We ran r²SCAN on V_O^{0} (site 1 of 3) in NbTaK2O6 in Imm2 (30 atoms/cell) (remark: doubtful: the moment doesn't fit the electron count, so bands are partly filled on this k-mesh) and found that its net spin magnetization integrated over the cell is 0.868 Bohr magnetons and its largest atomic spin magnetic moment is 0.067 Bohr magnetons.
We ran GGA-PBEsol on Pd_Al in wurtzite AlN (substituted fraction x = 1/36) and found that its net spin magnetization integrated over the cell is 3 Bohr magnetons and its largest atomic spin magnetic moment is 1.090 Bohr magnetons.
We ran r2SCAN+SOC on Zr_Sc (site 1 of 3) in Sc2S3 in R-3 (substituted fraction x = 1/12) and found that its net spin magnetization integrated over the cell is 0.984 Bohr magnetons, its largest atomic spin magnetic moment is 0.350 Bohr magnetons and its maximum absolute local orbital moment is 0.001 Bohr magnetons.
When Cd substituting for Zr in ZrSiO4 in I41/amd (1 in 6) is calculated with r²SCAN (remark: doubtful: the moment doesn't fit the electron count, so bands are partly filled on this k-mesh), the net spin magnetization integrated over the cell is 1.875 Bohr magnetons and the largest atomic spin magnetic moment is 0.145 Bohr magnetons.
We ran r²SCAN on a neutral B interstitial in Al2B4N5As in R3 (48-atom cell) and found that its net spin magnetization integrated over the cell is 1 Bohr magnetons and its largest atomic spin magnetic moment is 0.141 Bohr magnetons.
When Cr substituting for Ga in Ga2Se2Te in I41md (1 in 16) is calculated with r²SCAN, the net spin magnetization integrated over the cell is 3 Bohr magnetons and the largest atomic spin magnetic moment is 3.055 Bohr magnetons.
When Ge_Al in ordered In0.5Al0.5S in Ima2 (substituted fraction x = 1/8) is calculated with GGA-PBEsol (remark: doubtful), the net spin magnetization integrated over the cell is 0.331 Bohr magnetons and the largest atomic spin magnetic moment is 0.053 Bohr magnetons.
We ran DFT-LDA on Ge substituting for Bi (6-fold site) in Bi2Se2ClI in P3m1 (1 in 8) (remark: doubtful: the moment doesn't fit the electron count, so bands are partly filled on this k-mesh) and found that its net spin magnetization integrated over the cell is 0.785 Bohr magnetons and its largest atomic spin magnetic moment is 0.161 Bohr magnetons.
We ran DFT-LDA on Bi_Se in AlSeI in C2/m (substituted fraction x = 1/12) and found that its net spin magnetization integrated over the cell is 1 Bohr magnetons and its largest atomic spin magnetic moment is 0.557 Bohr magnetons.
We ran r²SCAN on Pd_Ca^{0} in PdCaO3 in Cmcm (30 atoms/cell) and found that its net spin magnetization integrated over the cell is 2 Bohr magnetons and its largest atomic spin magnetic moment is 1.096 Bohr magnetons.
We ran v2-sregTM on W_I (site 2 of 4) in AuNaI4O12 in P1 (substituted fraction x = 1/8) and found that its net spin magnetization integrated over the cell is 1.024 Bohr magnetons and its largest atomic spin magnetic moment is 0.504 Bohr magnetons.
We ran r²SCAN on Se substituting for F (2-fold site) in Rb2CrF5 in P4/mmm (1 in 20) and found that its net spin magnetization integrated over the cell is 1 Bohr magnetons and its largest atomic spin magnetic moment is 2.517 Bohr magnetons.
When Ga_Pb in PbUO4 in Pbcm (substituted fraction x = 1/4) is calculated with r2SCAN+SOC (remark: doubtful: the moment doesn't fit the electron count, so bands are partly filled on this k-mesh), the net spin magnetization integrated over the cell is 0.830 Bohr magnetons, the largest atomic spin magnetic moment is 0.494 Bohr magnetons and the maximum absolute local orbital moment is 0.272 Bohr magnetons.
When vanadium substituting for Mo in MoZnO4 in P21/c (substituted fraction x = 1/4) is calculated with GGA-PBEsol, the net spin magnetization integrated over the cell is 1 Bohr magnetons and the largest atomic spin magnetic moment is 0.216 Bohr magnetons.
When Lu_Nb in Nb2Cu3O8 in P-1 (substituted fraction x = 1/4) is calculated with PBEsol+U (remark: not the ground state; doubtful), the net spin magnetization integrated over the cell is 2 Bohr magnetons and the largest atomic spin magnetic moment is 0.677 Bohr magnetons.
We ran DFT-LDA on Mn_Zn in wurtzite-derived ZnSiN2 (substituted fraction x = 1/8) and found that its net spin magnetization integrated over the cell is 5 Bohr magnetons and its largest atomic spin magnetic moment is 4.574 Bohr magnetons.